Simulation summary

crystal & space group & theory & result \\
\hline
tetragonal CaRu$_4$Y$_5$ & P4/mmm & r2SCAN & unscreened intraband plasma energy 4.54 eV; minimum unscreened ħω_p over polarizations 4.04 eV; lowest plasmon energy 11.43 eV; negative of the ratio of the real to the imaginary part of the permittivity at 633 nm 0.18; solar energy absorption of an opaque layer 43 %; T$_{lum}$ (film thickness 10 nm) 38 % \\
monoclinic As$_2$Ge$_3$P & C2/m & r2SCAN+rVV10 & Ge–P nearest-neighbor distance 2.34 Å; Ge–As nearest-neighbor distance 2.44 Å; shortest Ge–Ge distance 2.45 Å \\